Computed values

When CePm3S8Tl4 (R-3m) is calculated with r2SCAN+rVV10, the shortest Pm–S bond length is 2.83 Å, the shortest Ce–S bond length is 2.85 Å and the shortest Tl–S bond length is 3.22 Å.